1. Ba2AgCuBi2 (space group P-6m2): DFT-PBEsol unit cell volume 185.7 Å³, number of atoms in the cell 6
2. Mg3Cd3Se2Te4 (space group P3m1): DFT (r2SCAN) unit-cell volume (12 atoms) 383.9 Å³
3. intermetallic Pt11Al5 (space group P2/m): DFT (r2SCAN) volume of the conventional unit cell (16 atoms) 234.2 Å³
4. Ba2Te3S (space group P1): mBEEF conventional cell volume (6 atoms) 238.9 Å³
5. GaSiTe (space group R-3m): r²SCAN+rVV10 unit cell volume (hexagonal axes) 479.0 Å³, number of atoms in the cell 18
6. Hg3Al3Sb3SO2 (space group Cm): DFT (r2SCAN) cell volume V (24 atoms) 648.4 Å³
7. magnesium selenate (space group Cmmm): DFT (r2SCAN) unit cell volume (Z = 2) 119.6 Å³, volume per atom 9.970 Å³
8. W4C2SiGe (space group P-6m2): rSCAN unit cell volume 104.1 Å³, number of formula units Z 1, volume per atom 13.01 Å³
9. VFeCo4B8 (vanadium iron cobalt boride) (space group C2/m): PET-OMat-S (machine-learned potential) unit cell volume (Z = 2) 216.8 Å³, volume per atom 7.743 Å³
10. monoclinic InSe (space group C2/m): revPBE+D3(BJ) unit-cell volume (Z = 4) 202.7 Å³, volume per atom 25.33 Å³
11. Ga3SbNAs3 (space group Pmm2): DFT-PBEsol volume of the unit cell (Z = 1) 169.6 Å³
12. MgSn3O4 (space group Cm): r²SCAN+rVV10 conventional cell volume 253.7 Å³, number of atoms in the cell 16, volume per atom 15.85 Å³
13. La2ScAlO6 (lanthanum scandium aluminum oxide) (space group R-3): vdW-DF-cx unit cell volume (hexagonal axes) 360.0 Å³, number of formula units Z 3
14. intermetallic EuScZn4 (space group Pmmm): PET-OMat-S (machine-learned potential) cell volume 118.6 Å³, number of atoms in the cell 6, volume per atom 19.77 Å³
15. Al6AsSb5 (space group C2): DFT (r2SCAN) unit cell volume (Z = 2) 678.5 Å³, volume per atom 28.27 Å³
16. M-type LuTaO4 (space group C2/c): DFT (r2SCAN) cell volume V 283.9 Å³, number of formula units Z 4